Formula & Space group & Case & Method & Remark & Result \\
\hline
PdSeO3 (palladium selenite) & C2/m & conduction-band electrons & HSE06 with spin–orbit coupling & - & maximum power factor per unit relaxation time (PF/τ) at 300 K 7.7 ×10¹⁰ W/(m K² s); maximum power factor per unit relaxation time (PF/τ) at 600 K 17 ×10¹⁰ W/(m K² s); maximum power factor per unit relaxation time (PF/τ) at 900 K 25 ×10¹⁰ W/(m K² s) \\
Ca3SiO & Pnma & electrons & r²SCAN with spin–orbit coupling & The undoped crystal's own electrons and holes change the coefficient by 10 μV/K or more up to 10¹⁸ per cm³ at 600 K and up to 10¹⁹ at 900 K, and the second set's often at heavier doping and lower temperature too. Those values, of which some even have their sign reversed, hang on the gap, and on giving electrons and holes the same relaxation time. r2SCAN usually makes a gap too narrow. HSE06 gives these bands a gap of 0.62 eV & maximum power factor per unit relaxation time (PF/τ) at 600 K 12 ×10¹⁰ W/(m K² s); maximum power factor per unit relaxation time (PF/τ) at 900 K 21 ×10¹⁰ W/(m K² s) \\
Bi2SeS2 & Immm & p-type transport & r²SCAN with spin–orbit coupling & The undoped crystal's own electrons and holes change the coefficient by 10 μV/K or more up to 10¹⁹ per cm³ at 600 K and up to 10²⁰ at 900 K, and the second set's often at heavier doping and lower temperature too. Those values, of which some even have their sign reversed, hang on the gap, and on giving electrons and holes the same relaxation time. r2SCAN usually makes a gap too narrow. HSE06 gives these bands a gap of 0.41 eV & maximum power factor per unit relaxation time (PF/τ) at 300 K 14 ×10¹⁰ W/(m K² s); maximum power factor per unit relaxation time (PF/τ) at 600 K 36 ×10¹⁰ W/(m K² s); maximum power factor per unit relaxation time (PF/τ) at 900 K 50 ×10¹⁰ W/(m K² s) \\
CuScS2 & P3m1 & holes & HSE06 with spin–orbit coupling & - & maximum power factor per unit relaxation time (PF/τ) at 300 K 14 ×10¹⁰ W/(m K² s); maximum power factor per unit relaxation time (PF/τ) at 600 K 36 ×10¹⁰ W/(m K² s); maximum power factor per unit relaxation time (PF/τ) at 900 K 64 ×10¹⁰ W/(m K² s) \\